Calculated properties

Within r2SCAN, Mn2Rh3Ir2 [C2/m] is found to have a states at the Fermi level per eV per atom of its element (Mn 3d) of 0.42, a states at the Fermi level per eV per atom of its element (Rh 4d) of 0.92 and a states at the Fermi level per eV per atom of its element (Ir 5d) of 0.86.

MgHf$_3$N [Cmcm] was studied in r2SCAN, where its states at the Fermi level per eV per atom of its element (Hf 5d) equals 0.73 and its states at the Fermi level per eV per atom of its element (N 2p) equals 0.064.